When CaNiIn (space group Pnma) is calculated with r2SCAN, the ε1 at 633 nm is -2.7 and the imaginary relative permittivity (2nk) at 633 nm is 14.

When LiCaCu3Ru3O12 (space group R-3) is calculated with r2SCAN+U, the crystal density is 5.96 g/cc and the formation energy with respect to competing phases is 27 meV/atom.

When Na2(OH)F (space group P21/m) is calculated with r2SCAN+rVV10, the average QTAIM atomic volume of Na is 8.1 Å³, the average QTAIM atomic volume of O is 17.8 Å³, the average QTAIM atomic volume of H is 2.8 Å³ and the average QTAIM atomic volume of F is 17.4 Å³.

We ran r2SCAN on HfTi4Cu (space group P4/mmm) and found that its imaginary part of the interband dielectric function at 0.5 eV is 74, its imaginary part of the interband dielectric function at 0.75 eV is 64, its imaginary part of the interband dielectric function at 1 eV is 46, its imaginary part of the interband dielectric function at 1.25 eV is 37, its imaginary part of the interband dielectric function at 1.5 eV is 34 and its imaginary part of the interband dielectric function at 2 eV is 21.

We ran r2SCAN on Sc6AuBi2 (space group P-62m) and found that its volume is 23.9 A^3/atom.

When Na2Rh2ZrO6 (space group C2/m) is calculated with r2SCAN, the ΔHf is -1.93 eV per atom.

When an ultrathin sheet of MgB12 is calculated with r2SCAN (remark: doubtful), the electronic DOS in a window of about ±0.2 eV centered on the Fermi energy is 0.459 states/eV per atom.

When the point defect N_S in CdInAsS (space group R3m) (in the growth limit that most favours this defect) is calculated with r2SCAN+rVV10 with HSE06 band edges, the energy of formation for net charge 0 with the electron chemical potential at the VBM is 2.68 eV and the energy of formation for net charge -1 with the electron chemical potential at the VBM is 2.72 eV.